Simulation summary

gold germanide (Au8Ge) in I4/mmm, #139 | PET-MAD-S 1.6 (machine-learned potential) | modulus of rigidity (Hill average) 13.31 GPa | Young's modulus E in the Hill approximation 38.45 GPa | C11 130.9 GPa | C12 103.3 GPa | C13 107.0 GPa | C33 132.1 GPa
In2Al2AsSb3 in P3m1, #156 | DFT-PBEsol | modulus of rigidity (Hill average) 24.35 GPa | Young's modulus E in the Hill approximation 62.95 GPa | C11 85.60 GPa | C12 37.39 GPa | C13 26.79 GPa | C33 102.8 GPa
L12 TiPd3 in Pm-3m | MACE-MPA-0 (machine-learned potential) | modulus of rigidity (Hill average) 96.34 GPa | Young's modulus E in the Hill approximation 247.9 GPa | C11 296.1 GPa | C12 142.5 GPa | C44 112.1 GPa | Poisson's ratio (Hill) 0.287
Ag4Cd2SiGeSe4Te4 in C2, #5 | MACE-MPA-0 (machine-learned potential) | modulus of rigidity (Hill average) 11.08 GPa | Young's modulus E in the Hill approximation 30.08 GPa | Poisson's ratio (Hill) 0.358 | longitudinal sound velocity vl (polycrystalline) 3.026 km s⁻¹ | vt (polycrystal) 1.424 km s⁻¹ | θD from the mean sound velocity 153.4 K
intermetallic Ni5Cu7 in P3m1, #156 | SevenNet-0 (machine-learned potential) | modulus of rigidity (Hill average) 46.70 GPa | Young's modulus E in the Hill approximation 127.0 GPa | C11 226.7 GPa | C12 135.9 GPa | C13 97.56 GPa | C33 242.5 GPa
yttrium scandium gold oxide (YScAu2O6) in P2/m, #10 | DFT-PBEsol | modulus of rigidity (Hill average) 42.66 GPa | Young's modulus E in the Hill approximation 116.2 GPa | Poisson's ratio (Hill) 0.362 | longitudinal sound velocity vl (polycrystalline) 5.082 km s⁻¹ | vt (polycrystal) 2.361 km s⁻¹
cesium potassium indium chloride (CsK2InCl6) in R-3, #148 | DFT-PBEsol | modulus of rigidity (Hill average) 5.95 GPa | Young's modulus E in the Hill approximation 15.86 GPa | C11 27.52 GPa | C12 14.44 GPa | C13 10.37 GPa | C33 20.51 GPa
magnesium titanium selenide (Mg6TiSe8) in Fm-3m, #225 | SevenNet-l3i5 (machine-learned potential) | modulus of rigidity (Hill average) 27.01 GPa | Young's modulus E in the Hill approximation 69.24 GPa | C11 89.51 GPa | C12 34.60 GPa | C44 26.71 GPa | Poisson's ratio (Hill) 0.282